r2SCAN predicts that Co3Ni4Pt (space group P-6m2, #187) has a cell volume of 90.72 Å³ and a number of atoms in the cell of 8.